r2SCAN+U+rVV10 and HSE06 gives Mn3ZnO10 (P1) an εs of 9.5.